At the rVV10 level, monoclinic HfO2 (P21/c) shows a conventional cell volume of 143.4 Å³ and a number of formula units Z of 4.

According to DFT-r2SCAN, monoclinic NaO₁₂Sb₃Sr₄ (P2₁/c, #14) has a conventional cell volume of 534.4 Å³ and a number of atoms in the cell of 40.

According to DFT-r2SCAN, orthorhombic Ca₄HgSTe₄ (Immm, #71) has a conventional cell volume (20 atoms) of 606.0 Å³.

At the r2SCAN+D4 level, rhombohedral tantalum(IV) selenide (R3̄m, #166) shows a conventional cell volume (hexagonal axes) of 1827 Å³ and a number of atoms in the cell of 81.

According to DFT-r2SCAN, orthorhombic AlAsInN (Pmm2, #25) has a conventional cell volume of 72.94 Å³ and a number of atoms in the cell of 4.

According to MACE-MPA-0 (machine-learned potential), Fe3Ni6GeSi2 (P-3m1) has a conventional cell volume (12 atoms) of 140.2 Å³ and a volume per atom of 11.68 Å³.

At the DFT-PBE level, rhombohedral sodium metaniobate (R3c, #161) shows a conventional cell volume (hexagonal axes, Z = 6) of 371.6 Å³.

According to SevenNet-0 (machine-learned potential), cubic Co₂GeSn₃ (Pn3̄m, #224) has a conventional cell volume of 228.6 Å³ and a number of atoms in the cell of 12.

At the SevenNet-l3i5 (machine-learned potential) level, orthorhombic Al₂Cl₃F₃ (Fmmm, #69) shows a conventional cell volume (32 atoms) of 562.9 Å³ and a volume per atom of 17.59 Å³.

According to r2SCAN+U, rhombohedral CrCu₃HoO₁₂Ti₃ (R3̄, #148) has a conventional cell volume (hexagonal axes) of 601.8 Å³ and a number of atoms in the cell of 60.

At the PET-OMAD-S (machine-learned potential) level, orthorhombic O₈Si₃Ti (Cmmm, #65) shows a conventional cell volume (Z = 2) of 203.2 Å³.

At the PBEsol+D3 level, cubic silicon(IV) selenide (Pa3̄, #205) shows a conventional cell volume of 225.7 Å³, a number of formula units Z of 4 and a volume per atom of 18.81 Å³.